Computed values

[r²SCAN] cubic CaTiO₃: unit cell volume (5 atoms) = 57.16 Å³